Crystal; Symmetry; Method; Result
K₂LaIO₆; Fm3̄m, no. 225; r²SCAN; "unit-cell volume 609.6 Å³; number of atoms in the cell 40; volume per atom 15.24 Å³"
Sn₃Si₃C₂; Pmm2, no. 25; PBEsol; "unit-cell volume 153.6 Å³; number of formula units Z 1"
YInTi₂O₇; Imma, no. 74; PET-OMat-S (machine-learned potential); "unit-cell volume 518.0 Å³; number of atoms in the cell 44"
Mg₃Ir₄Al₇; C2/m, no. 12; r²SCAN; unit-cell volume (28 atoms) 462.6 Å³
BaLaH₃O; P4/nmm, no. 129; r2SCAN+rVV10; unit-cell volume (12 atoms) 214.8 Å³
PtAu; P4/mmm; PBEsol; "unit-cell volume 31.89 Å³; number of formula units Z 1"
YNi₄Ge; Cmmm, no. 65; r²SCAN; "unit-cell volume 164.9 Å³; number of atoms in the cell 12"
Sb₄Te₃; R3̄m, no. 166; r2SCAN+rVV10; unit-cell volume (hexagonal axes, 21 atoms) 676.0 Å³
KScNb2O6; Amm2; PBEsol; "unit-cell volume 256.3 Å³; number of formula units Z 2; volume per atom 12.81 Å³"
Ti5SiO12; P1; MACE-MPA-0 (machine-learned potential); unit-cell volume (Z = 1) 340.6 Å³
TaMoW₃; I4mm, no. 107; SevenNet-l3i5 (machine-learned potential); "unit-cell volume (Z = 2) 164.1 Å³; volume per atom 16.41 Å³"
Ru₃Sn; Cmcm, no. 63; LDA; "unit-cell volume 237.0 Å³; number of atoms in the cell 16"